1. V₄O₂HF₇ [P1]: DFT-HSE06 (remark: another spin order may be lower) magnetic moment 8.00 μB/formula unit
2. CuFeS2 [I-42d]: DFT-PBE (remark: in its own antiferromagnetic order) M_tot 0.00 μB per formula unit